Simulation summary

At the r2SCAN + spin-orbit coupling level, NbKCsSeS2 [P-1] shows a r2SCAN E_g w/ SOC of 1.13 eV.